Simulation summary

## Ta3ReRu2 [P-3m1]
PBE results
magnetic moment: 0.00 μB/formula unit

## RhIr2Sn3 [Pmc21]
r2SCAN results
net moment per formula unit: 0.00 μB

## Li2FeSiO4 [Pmn21]
r²SCAN+U results
magnetic moment: 0.00 μB per formula unit

## Ag3Ga2(AsO4)3 [Ia-3d]
r2SCAN results
net moment per formula unit: 0.00 μB

## LaRh3Sb2 [C2/m]
r2SCAN results
total magnetic moment per formula unit: 0.00 μB

## FeNiB [Ima2]
SCAN results
total spin moment per formula unit: 2.68 μB

## Zn4Sn3TaN8 [Cm]
r2SCAN results
total magnetic moment per formula unit: 0.00 μB

## LiTl4F5 [I4/m]
r2SCAN results
net moment: 0.00 μB per formula unit

## AgClF [Cmmm]
r²SCANh results
magnetic moment: 1.00 μB/formula unit

## CsAgIBr [Cmcm]
r²SCAN+rVV10 results
net magnetic moment: 0.00 μB per formula unit

## Fe2CrO4F2 [P42/mnm]
r²SCAN+rVV10 results
remark: the magnetic order is undecided
magnetic moment: 0.00 μB/formula unit

## SrCuSbOS2 [P21/m]
r²SCAN+rVV10 results
total spin moment per formula unit: 0.00 μB